First-principles data

Ba6Pd2Au (C2/m)
functional: r2SCAN+rVV10
monolayer thickness t (top to bottom atomic plane): 3.40 Å
centre-to-centre layer separation in the crystal: 7.30 Å
minimum interatomic separation between neighbouring layers: 4.55 Å

BaNiCl5 (Immm)
functional: r2SCAN+U+rVV10
monolayer thickness t (top to bottom atomic plane): 3.15 Å
centre-to-centre layer separation in the crystal: 5.26 Å
minimum interatomic separation between neighbouring layers: 3.32 Å

MnNb2Te6 (C2/m)
functional: r2SCAN+rVV10
monolayer thickness t (top to bottom atomic plane): 4.02 Å
centre-to-centre layer separation in the crystal: 6.49 Å
minimum interatomic separation between neighbouring layers: 3.68 Å

Na2OsCl6 (R-3)
functional: r2SCAN+rVV10
monolayer thickness t (top to bottom atomic plane): 2.75 Å
centre-to-centre layer separation in the crystal: 5.50 Å
minimum interatomic separation between neighbouring layers: 3.53 Å

WO(SO4)2 (P21/c)
functional: r2SCAN+rVV10
monolayer thickness t (top to bottom atomic plane): 6.62 Å
centre-to-centre layer separation in the crystal: 6.14 Å
minimum interatomic separation between neighbouring layers: 2.81 Å

NbNi2TeSe2 (P21/m)
functional: r2SCAN+rVV10
monolayer thickness t (top to bottom atomic plane): 3.94 Å
centre-to-centre layer separation in the crystal: 6.63 Å
minimum interatomic separation between neighbouring layers: 3.67 Å

VSe2 (P63/mmc)
functional: r2SCAN+rVV10
monolayer thickness t (top to bottom atomic plane): 3.17 Å
monolayer strain on release from the crystal: -0.2 %
centre-to-centre layer separation in the crystal: 6.38 Å
minimum interatomic separation between neighbouring layers: 3.75 Å

C12H10Li2N4O10 (P21/m)
functional: r2SCAN+rVV10
monolayer thickness t (top to bottom atomic plane): 8.97 Å
centre-to-centre layer separation in the crystal: 8.25 Å
minimum interatomic separation between neighbouring layers: 2.08 Å